Compound & Space group & System & Method & Remark & Result & observed \\
\hline
SrPd$_{2}$Zn$_{5}$ & Immm & - & r²SCAN & - & absorption of a small sphere in water (400 to 700 nm) 25 μm²/μm³; absorption of a small sphere in water (700 to 1350 nm) 2.5 μm²/μm³ & - \\
SrIrPdGaSn & P4/nmm & - & r²SCAN & - & quadrupole coupling size (Pd) 52.9 MHz; highest NQR line (Pd) 15.9 MHz; field gradient Vzz (Ga) -1.42 ×10²¹ V/m²; field gradient's asymmetry (Ga) 0.00; quadrupole coupling size (Ga) 5.86 MHz; highest NQR line (Ga) 2.93 MHz & - \\
Ba3CdRe2O9 & P-3m1 & - & r²SCAN & - & nearest neighbours (Re–O) 1.92 Å; nearest neighbours (Cd–O) 2.24 Å; nearest neighbours (Ba–O) 2.87 Å & - \\
CuMnO$_{2}$ & P-1 & +2% uniaxial strain parallel to [100] & MS0 & - & net moment 0.0 μB/atom & - \\
Na$_{2}$MnSnCl$_{6}$ & R3 & - & r²SCAN+U+rVV10 & - & band centre from the valence band top (filled shells, Cl 3p) -2.68 eV & - \\
Ti$_{2}$AsTe$_{2}$ & R-3m & - & PBEsol & - & logarithmic mean energy of the phonons that couple 18.2 meV; product of λ and the phonons' mean square energy 156 meV² & - \\
CsK$_{2}$AsO$_{4}$ & I-42m & at 10 GPa & r²SCAN+D4 & - & lowest optical phonon at the zone centre (negative if imaginary) 36.52 cm⁻¹; mean electronic relative permittivity 2.786; long-wavelength refractive index (mean over directions) 1.669; birefringence (extraordinary less ordinary index) -0.007 & - \\
Ti5Mo3 & P4/mmm & - & r²SCAN & - & volume 16 Å³/atom & - \\
Ba4HfRu3O12 & R-3m & - & r²SCAN & without LO-TO splitting & top optical phonon 810 cm-1 & - \\
cesium bromide (CsBr) & P6$_{3}$/mmc & keeping the CsI lattice & HSE06+BSE & - & binding energy of the lowest direct exciton 1.147 eV; energy of the lowest bright exciton 3.791 eV; refractive index at 589 nm with excitons 1.741 & unstrained CsBr (Pm-3m): refractive index = 1.66 (typical value) \\
Pnma IrSi(011) on Fd-3m Si(100) & - & - & r²SCAN+rVV10 with HSE06 band edges & this method failed a lab check: a barrier's change between two metals on one substrate & electron barrier 0.72 eV; hole barrier 0.39 eV & IrSi on Si: Schottky barrier for electrons = 0.93 eV ((100) face, n-type), Schottky barrier for holes = 0.152 eV (p-type Si, infrared detector diode) \\
Y$_{2}$VMoSi$_{2}$C & Cm & - & r²SCAN & - & electrons per atom (filled shells, Y 4d) 2.1; electrons per atom (filled shells, V 3d) 3.9; band centre from the Fermi level (filled shells, V 3d) -1.79 eV; electrons per atom (filled shells, Mo 4d) 5.3; band centre from the Fermi level (filled shells, Mo 4d) -2.43 eV; electrons per atom (filled shells, Si 3p) 3.0 & - \\